ZrTi3C4 (Pm-3m) was studied in PBEsol, where its cell volume equals 85.54 Å³, its number of formula units Z equals 1 and its volume per atom equals 10.69 Å³.
SnBi (I-4m2) was studied in r2SCAN, where its cell volume equals 123.7 Å³, its number of atoms in the cell equals 4 and its volume per atom equals 30.92 Å³.
Within r2SCAN, Zr₈Si (I4/mmm) is found to have a cell volume of 391.5 Å³ and a number of formula units Z of 2.
Within rev-vdW-DF2, Sn₄WS₂Se₈ (P3m1) is found to have a cell volume (15 atoms) of 367.7 Å³.
Be₄GeTe₅ (P3m1) was studied in r2SCAN+rVV10, where its cell volume equals 468.8 Å³ and its number of formula units Z equals 2.
Ga₂NAs (Pm) was studied in PET-OMat-S (machine-learned potential), where its cell volume equals 275.9 Å³ and its number of atoms in the cell equals 16.
Sr₂SiGeS₆ (Fm-3m) was studied in MS2, where its cell volume equals 844.7 Å³ and its number of atoms in the cell equals 40.
Within LDA, Ag₃Cu₃Sb₂ (Pmm2) is found to have a cell volume (8 atoms) of 130.9 Å³ and a volume per atom of 16.36 Å³.
Within SevenNet-0 (machine-learned potential), AgPd₃Zn₄ (R-3m) is found to have a cell volume (hexagonal axes) of 368.8 Å³ and a number of formula units Z of 3.
Within LDA, CaLa (P4/mmm) is found to have a cell volume (Z = 1) of 69.93 Å³.
Within r2SCAN+rVV10, 1T-ZrSe₂ (P-3m1) is found to have a cell volume of 76.86 Å³, a number of formula units Z of 1 and a volume per atom of 25.62 Å³.
BaPdCuAl (R3m) was studied in r2SCAN, where its cell volume (hexagonal axes, 12 atoms) equals 287.9 Å³.
Within r2SCAN, Si₈C₃Ge₅ (Pm) is found to have a cell volume (Z = 1) of 276.0 Å³.
Mo₂CrWB₁₆ (P-1) was studied in MACE-MPA-0 (machine-learned potential), where its cell volume (Z = 1) equals 167.0 Å³.
Within PBEsol, LiMgN (Pnma) is found to have a cell volume (Z = 4) of 124.2 Å³.
Within r2SCAN, Ba₂MnO₄ (I4/mmm) is found to have a cell volume (Z = 2) of 204.1 Å³.
Within PBEsol, HfZrB₂ (Amm2) is found to have a cell volume of 103.4 Å³ and a number of formula units Z of 2.
Sc₂Fe₃Ga₄ (Fmmm) was studied in r2SCAN, where its cell volume (Z = 4) equals 554.0 Å³.
Within PET-OMat-S (machine-learned potential), Ge₃Sn (P-3m1) is found to have a cell volume of 216.2 Å³ and a number of atoms in the cell of 8.
MgHgAs₄ (F222) was studied in r2SCAN, where its cell volume equals 601.4 Å³ and its number of formula units Z equals 4.
Within MACE-MPA-0 (machine-learned potential), Ni₅AlAs (P4/mmm) is found to have a cell volume (Z = 1) of 85.80 Å³.
Within SevenNet-0 (machine-learned potential), YInV₂O₈ (I-4) is found to have a cell volume (Z = 2) of 285.0 Å³ and a volume per atom of 11.88 Å³.
ZnGa₄As₄S (Imm2) was studied in r2SCAN, where its cell volume (20 atoms) equals 442.8 Å³.
Mg₂AlGe₂P₅ (C222₁) was studied in r2SCAN, where its cell volume (40 atoms) equals 868.4 Å³ and its volume per atom equals 21.71 Å³.